Simulation summary

| crystal | space group | functional | remark | result |
|---|---|---|---|---|
| LuTaS4 | P-4m2 | GGA-PBEsol | - | cell volume 118.9 Å³; number of atoms in the cell 6 |
| hexagonal Sr6Ca6SnSi5 | P-6 | vdW-DF3-opt2 | - | cell volume V 543.9 Å³; number of formula units Z 1 |
| tetragonal UCuAsN | P4/nmm | r²SCAN | - | unit-cell volume 123.0 Å³; number of formula units Z 2; volume per atom 15.37 Å³ |
| CdZn3Se4 | P3m1 | r2SCAN+D3(BJ) | - | conventional cell volume 190.2 Å³; number of atoms in the cell 8 |
| monoclinic tungsten dioxydiiodide | C2/c | r²SCAN | - | cell volume (20 atoms) 508.0 Å³; volume per atom 25.40 Å³ |
| cubic BaAuAlH6 | F-43m | GGA-PBEsol | - | cell volume V (36 atoms) 450.4 Å³ |
| cubic Hf3AuN | Pm-3m | r2SCAN+D3(BJ)-ATM | - | unit cell volume 83.79 Å³; number of formula units Z 1 |
| LaCoSb2 | P4/nmm | r2SCAN+rVV10 | - | conventional cell volume (8 atoms) 195.2 Å³ |
| A15 V3Ga | Pm-3n | GGA-PBEsol | - | unit cell volume (8 atoms) 105.3 Å³ |
| SrCa3S4 | P4/mmm | PET-OMat-S (machine-learned potential) | - | unit cell volume (8 atoms) 196.6 Å³ |
| Sn3S2Te | P-3m1 | PET-MAD-S 1.6 (machine-learned potential) | - | unit cell volume 162.9 Å³; number of formula units Z 1; volume per atom 27.15 Å³ |
| Ba3Ca3CuSb2 | P-62m | r²SCAN | - | unit cell volume (9 atoms) 326.4 Å³ |
| trigonal WMoSTe3 | P3m1 | rev-vdW-DF2 | - | unit cell volume 139.7 Å³; number of formula units Z 1; volume per atom 23.28 Å³ |
| tetragonal Mn4Fe | I4/m | SevenNet-l3i5 (machine-learned potential) | doubtful: it relaxed to a cell whose proportions differ from the given one's by over 8% | unit cell volume (Z = 2) 108.1 Å³ |
| Pt2Zn | Pnma | r²SCAN | - | cell volume 175.4 Å³; number of formula units Z 4 |
| monoclinic NiMn2F6 | P2/m | r2SCAN+U | - | cell volume 234.5 Å³; number of formula units Z 2; volume per atom 13.03 Å³ |
| orthorhombic AcSnGe | Cmmm | r²SCAN | - | unit cell volume (Z = 4) 360.0 Å³ |
| orthorhombic InSbSe3 | Pnma | GGA-PBEsol | - | unit cell volume (20 atoms) 529.6 Å³ |
| silicon | - | GFN1-xTB (tight binding) | - | volume of the conventional unit cell 175.9 Å³; number of atoms in the cell 8 |
| orthorhombic Ca5MgCu2 | Immm | r²SCAN | - | volume of the unit cell 497.3 Å³; number of formula units Z 2 |
| tetragonal Pd5AgTe | P4/mmm | LDA | - | volume of the conventional unit cell 114.1 Å³; number of formula units Z 1 |
| tetragonal TiRu4Al3 | I4/mmm | rVV10 | - | volume of the unit cell 225.4 Å³; number of formula units Z 2 |
| orthorhombic Cs4AgHgO4 | Cmmm | r²SCAN | - | cell volume V 553.2 Å³; number of formula units Z 2 |
| ScIrTe | F-43m | r²SCAN | - | unit-cell volume (Z = 4) 250.3 Å³ |
| trigonal Ta2NbC3 | P-3m1 | GGA-PBE | - | unit-cell volume 67.46 Å³; number of formula units Z 1 |
| Ti5MoAu2 | P-4m2 | mBEEF | - | volume of the conventional unit cell (Z = 1) 128.1 Å³; volume per atom 16.02 Å³ |
| tetragonal Co5Ni | P4/mmm | GGA-PBEsol | - | cell volume (6 atoms) 62.43 Å³ |
| monoclinic potassium yttrium polyphosphate | C2/c | r²SCAN | - | cell volume (72 atoms) 938.9 Å³ |
| monoclinic Mg2ZnO3 | C2/c | GGA-PBE | - | unit cell volume (24 atoms) 234.9 Å³ |
| rhombohedral NiGeO3 | R-3 | r²SCAN | - | volume of the unit cell (hexagonal axes, Z = 6) 287.7 Å³ |
| monoclinic Ba5Ga2Bi5 | C2/m | r²SCAN | - | conventional cell volume 910.0 Å³; number of formula units Z 2; volume per atom 37.92 Å³ |
| K3BaSe2I | P4/mmm | rev-vdW-DF2 | - | unit-cell volume (7 atoms) 305.0 Å³ |